CrFePt2Pd2Cu2 (C222)
functional: r2SCAN
remark: not the ground state
total moment μ_tot: 7.33 μB per formula unit

tetragonal yttrium cobalt silicide Y3Co4Si11 (P4mm, No. 99)
functional: r2SCAN
magnetic moment per formula unit: 0.00 μB

Ag8Se (I4/mmm)
functional: r²SCAN+rVV10
magnetic moment: 0.00 μB/formula unit

UPSe (P4/nmm)
functional: AM05+U+SOC
net moment m per formula unit: 1.51 μB

tetragonal lutetium cobalt vanadium oxide Lu6CoV5O24 (I-4, No. 82)
functional: r²SCAN+U
magnetic moment: 0.00 μB/formula unit

rhombohedral gold gallium hafnium oxide AuGaHfO3 (R-3, No. 148)
functional: r2SCAN
total spin moment: 0.00 μB per formula unit

CdMnSe2 (Pm)
functional: r2SCAN
net moment m per formula unit: 0.00 μB

MoBiO4 (Pnc2)
functional: LDA
remark: other calculations of this phase find no net moment
net moment per formula unit: 0.75 μB

orthorhombic titanium molybdenum carbide TiMo2C2 (Pbcn, No. 60)
functional: PBEsol
magnetic moment: 0.00 μB/formula unit

Rb2MnSnCl6 (Fm-3m)
functional: r²SCAN+U+rVV10
net moment per formula unit: 0.00 μB

MnPd7Ge2 (I4/mmm)
functional: r2SCAN
total magnetic moment per formula unit: 0.00 μB

orthorhombic GaScSiO5 (Pnma, No. 62)
functional: r2SCAN
magnetic moment per formula unit: 0.00 μB

Hf2Fe2CoIrAl2 (P-4m2)
functional: r2SCAN
magnetic moment per formula unit: 0.00 μB

monoclinic V2U2CuKO12 (P2_1/c, No. 14)
functional: r2SCAN
total spin moment: 0.00 μB/formula unit

orthorhombic intermetallic NaBaPd (Pnma, No. 62)
functional: r2SCAN
magnetic moment: 0.00 μB per formula unit

orthorhombic tantalum nickel telluride TaNiTe5 (Cmcm, No. 63)
functional: r²SCAN+rVV10
magnetic moment: 0.00 μB per formula unit

Na3AlTe3 (Cmc21)
functional: r²SCAN+rVV10
total magnetic moment: 0.00 μB/formula unit

hexagonal intermetallic Ag3CdGa2 (P-62m, No. 189)
functional: r2SCAN
magnetic moment: 0.00 μB/formula unit

rhombohedral intermetallic Ni7Pt (R-3m, No. 166)
functional: r2SCAN
remark: the magnetic order is undecided
total spin moment: 0.00 μB per formula unit

orthorhombic BeMgSi2N4 (Pmn2_1, No. 31)
functional: r2SCAN
net magnetic moment: 0.00 μB/formula unit

orthorhombic intermetallic V2ZnSn2 (Amm2, No. 38)
functional: r2SCAN
magnetic moment: 0.00 μB/formula unit

CsBa2Co2F9 (R3m)
functional: PBE+U
magnetic moment per formula unit: 0.00 μB

cubic chromium cobalt telluride CrCo3Te4 (P-43m, No. 215)
functional: r2SCAN
remark: another spin order may be lower
magnetic moment: 8.97 μB/formula unit

cubic GeV2O7 (Pa-3, No. 205)
functional: r²SCAN+U
magnetic moment per formula unit: 0.00 μB

tetragonal InRa2Sb2F (P-4m2, No. 115)
functional: r²SCAN+rVV10
total magnetic moment per formula unit: 0.00 μB

tetragonal strontium nickel silicide SrNiSi3 (I4mm, No. 107)
functional: r2SCAN
magnetic moment per formula unit: 0.00 μB

orthorhombic intermetallic WFe (Cmmm, No. 65)
functional: r2SCAN
magnetic moment: 0.00 μB/formula unit

hexagonal W2MgCN2 (P6_3/mmc, No. 194)
functional: r2SCAN
total magnetic moment: 0.00 μB per formula unit

hexagonal mercury vanadium telluride HgVTe2 (P6_3/mmc, No. 194)
functional: r2SCAN
net magnetic moment: 0.00 μB per formula unit

NaCl-type thorium monosulphide
functional: r2SCAN
total magnetic moment per formula unit: 0.00 μB

hexagonal barium silver phosphide Ba5AgP3 (P6_3/mcm, No. 193)
functional: r2SCAN
magnetic moment per formula unit: 0.00 μB

triclinic gadolinium copper oxide Gd3CuO6 (P-1, No. 2)
functional: r²SCAN+U
total magnetic moment per formula unit: 0.00 μB